Crystal	Symmetry	Functional	net magnetization [μB per atom]
VSbF5	C2/c	r²SCAN+U	0.00